Calculated properties

With r2SCAN+SOC, we obtain for RuFeYSi2 in I-4m2, no. 119 a Ru orbital magnetic moment (spin quantization axis along [1 0 0]) of 0.002 Bohr magnetons, a Fe orbital moment for magnetization along the b axis of 0.064 Bohr magnetons and a Ru orbital moment for magnetization along the b axis of 0.004 Bohr magnetons. Calculations on InGdTeSe in R3m, no. 160 with r2SCAN+SOC yield a Gd orbital moment for magnetization along the b axis of 0.020 Bohr magnetons. With r2SCAN+SOC, we obtain for Al3CrTi4 in P4/mmm, no. 123 a Cr orbital moment for magnetization along the c axis of -0.004 Bohr magnetons and a chromium orbital moment m_orb for S ∥ a of -0.004 Bohr magnetons. Calculations on Zn2Co6CN in P4/mmm, no. 123 with r2SCAN+SOC yield a N orbital moment for magnetization along the c axis of 0.002 Bohr magnetons and a nitrogen orbital moment m_orb for S ∥ a of 0.002 Bohr magnetons. Calculations on ZnNiFe in I4mm, no. 107 with r2SCAN+SOC yield a Ni orbital moment for magnetization along the c axis of 0.029 Bohr magnetons. Calculations on CrTaP in Pnma, no. 62 with r2SCAN+SOC yield a Ta orbital moment for magnetization along the b axis of -0.007 Bohr magnetons and a tantalum orbital moment m_orb for S ∥ a of -0.004 Bohr magnetons. With r2SCAN+SOC, we obtain for C15 LaRu2 in Fd-3m a La orbital magnetic moment (spin quantization axis along [110]) of 0.001 Bohr magnetons.